Calculated properties

## HgTe [F-43m]
DFT (PBEsol) results
unit cell volume: 276.6 Å³
number of formula units Z: 4
volume per atom: 34.58 Å³

## MgSnAsP [Pna21]
r2SCAN meta-GGA results
unit cell volume (16 atoms): 421.4 Å³
volume per atom: 26.34 Å³

## KLiCa2Mg2Mn2V2(PO4)6 [P1, triclinic]
r²SCAN+U results
unit cell volume: 460.8 Å³
number of atoms in the cell: 40
volume per atom: 11.52 Å³

## MgHfIrZn [F-43m, cubic]
optB88-vdW results
unit cell volume (16 atoms): 267.6 Å³
volume per atom: 16.73 Å³

## K2MgGeO4 [F-43m, cubic]
DFT (PBE) results
unit cell volume (Z = 4): 599.2 Å³

## HfTa2Al4 [I4/mmm, tetragonal]
MS-B86bl results
unit cell volume: 242.4 Å³
number of formula units Z: 2

## Ga2TeS2 [Cc, monoclinic]
r²SCAN+rVV10 results
unit cell volume: 484.2 Å³
number of formula units Z: 4
volume per atom: 24.21 Å³

## Cr5Rh [P4/mmm, tetragonal]
CHGNet 0.3.0 (machine-learned potential) results
unit cell volume: 72.96 Å³
number of atoms in the cell: 6

## Ni3BeSi4 [R-3m, rhombohedral]
r2SCAN meta-GGA results
unit cell volume (hexagonal axes, Z = 3): 283.9 Å³
volume per atom: 11.83 Å³

## ZnAl2SnSb4 [I-4, tetragonal]
r2SCAN meta-GGA results
unit cell volume: 487.0 Å³
number of atoms in the cell: 16
volume per atom: 30.44 Å³

## TiHfCN [R3m, rhombohedral]
DFT (PBE) results
unit cell volume (hexagonal axes, Z = 3): 132.3 Å³
volume per atom: 11.03 Å³

## In2AlGaAs3Sb [Pm, monoclinic]
DFT-LDA results
unit cell volume: 210.1 Å³
number of formula units Z: 1

## Cu2ScInO4 [P2/m, monoclinic]
HSE06 hybrid DFT results
unit cell volume: 106.2 Å³
number of formula units Z: 1

## Rb2IrCl6 [Fm-3m, cubic]
r²SCAN+rVV10 results
unit cell volume: 931.3 Å³
number of atoms in the cell: 36
volume per atom: 25.87 Å³

## Cd6S5Se [P3m1, trigonal]
DFT (PBE) results
unit cell volume: 321.9 Å³
number of atoms in the cell: 12

## CsSrH3 [Pm-3m]
r2SCAN meta-GGA results
unit cell volume: 115.1 Å³
number of formula units Z: 1
volume per atom: 23.02 Å³